DFT results

1. scheelite CaWO$_4$, uniaxial strain ε = +1.5% along [001]: HSE06 average transverse strain -0.324 %
2. trigonal YHf$_2$N$_3$ [P$\bar{3}$m1], uniaxial strain ε = -1% along [0001]: r2SCAN average transverse strain 0.243 %
3. tetragonal CaMgSb [I4/mmm], uniaxial strain ε = -1% along [001]: r2SCAN average transverse strain 0.139 %
4. LiSrCuF6 [P312], +1.5% uniaxial strain along [1-100]: HSE06 average transverse strain -0.495 %